Ce2CaB2N4 [Immm, No. 71]; r²SCAN; volume of the conventional unit cell 230.0 Å³; number of atoms in the cell 18